Q: What does DFT-r2SCAN give for intermetallic V4Pd5 in I4/mmm?
A: The magnetic moment is 0.00 μB/formula unit.

Q: What does r2SCAN+U give for CaLaFeSnO6 in P2_1?
A: The magnetic moment per formula unit is 0.00 μB.

Task: estimate the DFT-HSE06 result for manganese iridium oxide (Mn2IrO4) in P2/m (remark: another spin order may be lower).
Answer: net magnetic moment 9.00 μB per formula unit

Q: What does DFT-HSE06 give for chalcopyrite ZnGeAs2?
A: The total magnetic moment is 0.00 μB per formula unit.